Computed values

formula; symmetry; functional; remark; result
DyInSe2; R-3m; DFT-HSE06; "doubtful: the run may have ended in a false, metastable or unconverged electronic or spin state; another spin order may be lower"; magnetic moment 4.85 μB/formula unit
MnAg3; Pmm2; DFT-PBEsol; another spin order may be lower; total magnetic moment 3.99 μB per formula unit
K2Li3TlO4; P-1; DFT-r2SCAN; -; magnetic moment 0.00 μB/formula unit
AgTi2TaS6; P-31m; r2SCAN+rVV10; -; net magnetic moment 0.00 μB/formula unit
MnRuO4; I41md; DFT-HSE06; -; total spin moment per formula unit 0.00 μB
Ti4Ni2O; Fd-3m; DFT-HSE06; -; total magnetic moment 3.54 μB/formula unit
C16H12CoO6; P21/c; r2SCAN+rVV10; -; magnetic moment 0.00 μB/formula unit
BaHg2As2; P-3m1; DFT-r2SCAN; -; total spin moment 0.00 μB per formula unit
Cs2CuVS4; Fddd; DFT-PBE; -; magnetic moment 0.00 μB/formula unit
Sr5V2Mn3O15; P1; PBE+U; another spin order may be lower; net magnetic moment 1.0 μB per formula unit
CoNiCu10; C2/m; PBEsol+SOC; another spin order may be lower; magnetic moment per formula unit 1.30 μB
Co2IrSn; P21/m; DFT-r2SCAN; -; net magnetic moment 0.00 μB/formula unit
Pt2Hg3; R-3c; DFT-r2SCAN; -; total magnetic moment 0.00 μB per formula unit
BaMg2LaMn; P4/mmm; DFT-r2SCAN; another spin order may be lower; total magnetic moment 2.65 μB per formula unit
chalcopyrite-ordered Ga2SbAs; -; r2SCAN+rVV10; -; total spin moment 0.00 μB/formula unit
CaCdBe(SO4)F4; I-4m2; DFT-r2SCAN; -; total spin moment 0.00 μB per formula unit
KTlAl2O4; P2221; DFT-r2SCAN; -; magnetic moment per formula unit 0.00 μB
AgMg2AlTe4; Pmn21; HSE06+D3; -; total magnetic moment 0.00 μB/formula unit
Heusler MnNi2Sb; Fm-3m; WC; -; net moment per formula unit 3.90 μB
Co2Ag; I4/mmm; DFT-PBEsol; another spin order may be lower; magnetic moment per formula unit 3.20 μB
FeTaF6; Fm-3m; vdW-DF-cx; another spin order may be lower; total spin moment per formula unit 3.00 μB
MnPtFe6; P-6m2; PBEsol+SOC; another spin order may be lower; magnetic moment per formula unit 19.84 μB
Li2BaAs; P4/nmm; r2SCAN+rVV10; -; total spin moment 0.00 μB per formula unit
NaReSiO6; I-4; DFT-r2SCAN; -; total spin moment 0.00 μB/formula unit